{"compound": "Sc5Si3", "space_group": "P63/mcm", "method": "OFR2", "DOS within ~0.4 eV of EF [states/eV per atom]": 0.642}